{"formula": "SnGe", "sg": "P63mc", "xc": "HSE06+D3", "total spin moment per formula unit [μB]": 0.00}
{"formula": "MnRuAl2", "sg": "Fm-3m", "xc": "OFR2", "total spin moment per formula unit [μB]": 0.00}
{"formula": "triclinic Cl4O7", "sg": "P1", "xc": "r²SCAN+D4", "total spin moment per formula unit [μB]": 0.00}
{"formula": "tetragonal Hf4PdCu", "sg": "P4/mmm", "xc": "r²SCAN+rVV10", "total spin moment per formula unit [μB]": 0.00}
{"formula": "monoclinic InFeTa2O8", "sg": "Cm", "xc": "PBEsol", "remark": "another spin order may be lower", "total spin moment per formula unit [μB]": 5.00}
{"formula": "tetragonal Hf3TaNi4GaSn3", "sg": "P-42m", "xc": "r2SCAN", "total spin moment per formula unit [μB]": 0.00}
{"formula": "trigonal Ba3CaFe2O9", "sg": "P-3m1", "xc": "AM05", "remark": "not the ground state", "total spin moment per formula unit [μB]": 6.0}
{"formula": "Ba3TaSb3O", "sg": "Pnma", "xc": "r²SCAN+rVV10", "total spin moment per formula unit [μB]": 0.00}
{"formula": "tetragonal Sn2VO4", "sg": "P4_2/mbc", "xc": "r2SCAN", "remark": "other calculations of this phase find no net moment", "total spin moment per formula unit [μB]": 1.00}
{"formula": "hexagonal FeCo3", "sg": "P-6m2", "xc": "rVV10", "total spin moment per formula unit [μB]": 7.05}
{"formula": "orthorhombic Fe2PS5", "sg": "Imma", "xc": "PBEsol+U", "total spin moment per formula unit [μB]": 0.22}
{"formula": "monoclinic BTe2O4F3", "sg": "Pc", "xc": "HSE06+D3", "total spin moment per formula unit [μB]": 0.00}
{"formula": "NaPdAg", "sg": "Imma", "xc": "r2SCAN", "total spin moment per formula unit [μB]": 0.00}
{"formula": "MoGa2B", "sg": "Pmmm", "xc": "r2SCAN", "total spin moment per formula unit [μB]": 0.00}
{"formula": "A15 Cr3Ga", "sg": "Pm-3n", "xc": "HSEsol", "remark": "in its own antiferromagnetic order", "total spin moment per formula unit [μB]": 0.00}
{"formula": "tetragonal UCu2Si2", "sg": "P4/nmm", "xc": "optB88-vdW", "remark": "another spin order may be lower", "total spin moment per formula unit [μB]": 2.21}
{"formula": "monoclinic Lu4MnS7", "sg": "Cm", "xc": "r2SCAN", "total spin moment per formula unit [μB]": 0.00}
{"formula": "MoNi7", "sg": "Fm-3m", "xc": "r2SCAN", "total spin moment per formula unit [μB]": 2.07}
{"formula": "rhombohedral Mg3N6Te2", "sg": "R-3", "xc": "r²SCAN+rVV10", "total spin moment per formula unit [μB]": 0.00}
{"formula": "LiSiAsS", "sg": "P3m1", "xc": "r2SCAN", "total spin moment per formula unit [μB]": 0.00}
{"formula": "orthorhombic K2AgCuO4", "sg": "Amm2", "xc": "r2SCAN", "total spin moment per formula unit [μB]": 0.00}
{"formula": "triclinic PdSBrCl", "sg": "P-1", "xc": "r²SCAN+rVV10", "total spin moment per formula unit [μB]": 0.00}
{"formula": "orthorhombic Li3Fe2IrAs3", "sg": "Pmmn", "xc": "r2SCAN", "total spin moment per formula unit [μB]": 0.00}
{"formula": "LaGaSb2", "sg": "C2221", "xc": "r2SCAN", "total spin moment per formula unit [μB]": 0.00}